First-principles data

double perovskite NaBa$_{2}$IO$_{6}$
functional: r2SCAN
bulk over shear modulus: 1.63
longitudinal sound speed: 5.17 km/s
transverse sound speed: 3.01 km/s
mean sound speed: 3.34 km/s
Debye temperature: 407 K
minimum lattice thermal conductivity: 1.0 W/(m K)

Sr$_{2}$Y$_{4}$Sb$_{3}$N$_{2}$ (I4/mmm, No. 139)
functional: r2SCAN+rVV10
remark: metallic, and in good metals electrons carry most of the heat
bulk over shear modulus: 1.56
longitudinal sound speed: 4.87 km/s
transverse sound speed: 2.86 km/s
mean sound speed: 3.17 km/s
Debye temperature: 319 K
minimum lattice thermal conductivity: 0.67 W/(m K)

Ba$_{4}$AuIn$_{3}$ (P4/mmm, No. 123)
functional: r2SCAN
remark: metallic, and in good metals electrons carry most of the heat
bulk over shear modulus: 1.78
longitudinal sound speed: 2.69 km/s
transverse sound speed: 1.52 km/s
mean sound speed: 1.69 km/s
Debye temperature: 151 K
minimum lattice thermal conductivity: 0.29 W/(m K)

VNi$_{4}$Zn$_{3}$ (P4/mmm, No. 123)
functional: r2SCAN
remark: metallic, and in good metals electrons carry most of the heat
bulk over shear modulus: 2.38
longitudinal sound speed: 5.74 km/s
transverse sound speed: 2.98 km/s
mean sound speed: 3.34 km/s
Debye temperature: 439 K
minimum lattice thermal conductivity: 1.3 W/(m K)

SrMgCu (C2/m, No. 12)
functional: r2SCAN
remark: metallic, and in good metals electrons carry most of the heat
bulk over shear modulus: 2.52
longitudinal sound speed: 3.59 km/s
transverse sound speed: 1.83 km/s
mean sound speed: 2.05 km/s
Debye temperature: 203 K
minimum lattice thermal conductivity: 0.45 W/(m K)

Y$_{5}$Pt$_{2}$In$_{4}$ (Pbam, No. 55)
functional: r2SCAN
remark: metallic, and in good metals electrons carry most of the heat
bulk over shear modulus: 1.89
longitudinal sound speed: 4.03 km/s
transverse sound speed: 2.24 km/s
mean sound speed: 2.50 km/s
Debye temperature: 256 K
minimum lattice thermal conductivity: 0.56 W/(m K)

Ba2ZnF6 (I4/mmm)
functional: r2SCAN
bulk over shear modulus: 2.21
longitudinal sound speed: 4.41 km/s
transverse sound speed: 2.34 km/s
mean sound speed: 2.62 km/s
Debye temperature: 315 K
minimum lattice thermal conductivity: 0.83 W/(m K)

VNi$_{5}$Zn$_{4}$ (P4/mmm, No. 123)
functional: r2SCAN
remark: metallic, and in good metals electrons carry most of the heat
bulk over shear modulus: 2.40
longitudinal sound speed: 5.67 km/s
transverse sound speed: 2.93 km/s
mean sound speed: 3.29 km/s
Debye temperature: 432 K
minimum lattice thermal conductivity: 1.3 W/(m K)

Cr$_{3}$Te$_{2}$S$_{2}$ (C2/m, No. 12)
functional: r2SCAN
remark: metallic, and in good metals electrons carry most of the heat
bulk over shear modulus: 2.05
longitudinal sound speed: 4.44 km/s
transverse sound speed: 2.42 km/s
mean sound speed: 2.70 km/s
Debye temperature: 289 K
minimum lattice thermal conductivity: 0.67 W/(m K)

Tb$_{6}$RhBr$_{10}$ (P$\bar{1}$, No. 2)
functional: r2SCAN+rVV10
bulk over shear modulus: 1.69
longitudinal sound speed: 2.62 km/s
transverse sound speed: 1.51 km/s
mean sound speed: 1.67 km/s
Debye temperature: 159 K
minimum lattice thermal conductivity: 0.32 W/(m K)

ZrVF$_{6}$ (Fm$\bar{3}$m, No. 225)
functional: r2SCAN+U
bulk over shear modulus: 2.33
longitudinal sound speed: 6.41 km/s
transverse sound speed: 3.35 km/s
mean sound speed: 3.74 km/s
Debye temperature: 434 K
minimum lattice thermal conductivity: 1.1 W/(m K)

Mg$_{2}$Pd$_{3}$ (C2/m, No. 12)
functional: r2SCAN
remark: metallic, and in good metals electrons carry most of the heat
bulk over shear modulus: 2.68
longitudinal sound speed: 4.74 km/s
transverse sound speed: 2.37 km/s
mean sound speed: 2.66 km/s
Debye temperature: 318 K
minimum lattice thermal conductivity: 0.85 W/(m K)

La$_{2}$Pd$_{2}$AsPO$_{2}$ (P4mm, No. 99)
functional: r2SCAN
remark: metallic, and in good metals electrons carry most of the heat
bulk over shear modulus: 2.25
longitudinal sound speed: 4.58 km/s
transverse sound speed: 2.42 km/s
mean sound speed: 2.70 km/s
Debye temperature: 305 K
minimum lattice thermal conductivity: 0.75 W/(m K)

Y$_{12}$Ni$_{6}$Pb (Im$\bar{3}$, No. 204)
functional: r2SCAN
remark: metallic, and in good metals electrons carry most of the heat
bulk over shear modulus: 2.03
longitudinal sound speed: 4.12 km/s
transverse sound speed: 2.24 km/s
mean sound speed: 2.50 km/s
Debye temperature: 257 K
minimum lattice thermal conductivity: 0.57 W/(m K)

LaRu$_{2}$Zn$_{2}$C (P4/mmm, No. 123)
functional: r2SCAN
remark: metallic, and in good metals electrons carry most of the heat
bulk over shear modulus: 1.73
longitudinal sound speed: 5.73 km/s
transverse sound speed: 3.27 km/s
mean sound speed: 3.64 km/s
Debye temperature: 432 K
minimum lattice thermal conductivity: 1.1 W/(m K)

PtAuZn2 (P4/mmm)
functional: r2SCAN
remark: metallic, and in good metals electrons carry most of the heat
bulk over shear modulus: 4.60
longitudinal sound speed: 3.75 km/s
transverse sound speed: 1.54 km/s
mean sound speed: 1.74 km/s
Debye temperature: 211 K
minimum lattice thermal conductivity: 0.63 W/(m K)